| Formula | Space group | Functional | Result |
|---|---|---|---|
| La7Mo7O30 | R-3 | r2SCAN+U | magnetic moment 0.07 μB per atom |
| Ba2ZnSi2O7 | C2/c | r2SCAN | rms displacement at 298 K (Si, a) 0.074 Å; rms displacement at 298 K (Si, b) 0.075 Å; rms displacement at 298 K (Si, c) 0.072 Å; rms displacement at 298 K (O, a) 0.099 Å; rms displacement at 298 K (O, b) 0.091 Å; rms displacement at 298 K (O, c) 0.097 Å |
| orthorhombic Gd2Mo3O12 | - | r2SCAN | elastic constant (C44) 26.6 GPa; elastic constant (C55) 27.0 GPa; elastic constant (C66) 33.8 GPa |
| monoclinic Na3Sn2TaSe6 | C2/m, No. 12 | HSE06 | calculated band gap 0.59 eV |